First-principles data

- Ti3Pd2PtIn3 (P-62m): HSE06 theoretical band gap 0.00 eV
- Pm2TbYN4 (P2/m): r2SCAN volume 15.7 Å³/atom
- TlSrVO4 (P212121): r2SCAN largest longitudinal e 0.10 C/m², largest longitudinal d 1.8 pC/N, largest shear d 6.2 pC/N, size of hydrostatic d 0.0 pC/N, largest longitudinal g 12.4 mV m/N, largest thickness coupling k2 0.1 %
- Rb3Os2Br9 (P63/mmc): r²SCAN+rVV10 shifted to the HSE06 gap theoretical onset above band gap 0.20 eV, onset of direct absorption at 10 per μm 3.23 eV, direct absorption at 589 nm 1.6 per μm, efficiency of an ideal solar cell 0.5 μm thick by direct absorption 17.4 %